First-principles data

When SiO2(amorphous)/HfO2(largely crystalline) with a layer of 75% P–25% Ba mixed oxide is calculated with r2SCAN meta-GGA (remark: a learned potential made the glass), the threshold shift is -0.817 V, the added thickness is 3.685 Å and the energy per cation from its crystalline oxide is -1.342 eV.
When SiO2(amorphous)/HfO2(largely crystalline) with a layer of 50% Be–50% Zr mixed oxide is calculated with r2SCAN meta-GGA (remark: a learned potential made the glass), the threshold shift is 0.034 V, the added thickness is 1.892 Å and the energy per cation from its crystalline oxide is 0.390 eV.